optPBE-vdW gives Y2TeSe3 (space group #115) a cell volume V (6 atoms) of 150.5 Å³.
r²SCAN gives YGa2 (space group #191) a cell volume V of 62.46 Å³ and a number of atoms in the cell of 3.